Task: estimate the r²SCAN+U result for AgCuFeO4 (space group C2/m).
Answer: elastic constant (C46) 12.1 GPa

Q: What does r2SCAN give for ordered Mg0.5Hg0.5S (space group Pmc2_1)?
A: The elastic constant (C44) is 15.4 GPa, the elastic constant (C55) is 14.6 GPa and the elastic constant (C66) is 16.4 GPa.